When KCu2CrCl8 (P-1, #2) is calculated with r2SCAN+U+rVV10, the energy above hull is 36 meV/atom and the density is 2.89 g/cm³.